Simulation summary

r2SCAN predicts that LuPbNaO4 (space group Pmc21, #26) has a net magnetic moment μ of 0.00 μB per atom.

HSE06 gives BaAg2SiSe4 (space group I222, #23) a theoretical smallest direct band-gap energy Eg,dir of 1.52 eV.

r2SCAN+rVV10 with independent particles and r2SCAN+rVV10's gap, where absorption reaches 1 per μm predicts that BiSeBr (space group Pnma) (remark: by direct transitions alone, 0.15 eV above the indirect gap) has an E(α = 1 μm⁻¹) of 2.02 eV.

r2SCAN gives AlGaPr (space group P-6m2, #187) a crystal density of 5.57 g/cm³, a signed distance to the hull of all other phases (positive above) of -7 meV atom⁻¹ and a D(EF) of 0.44 per eV per atom.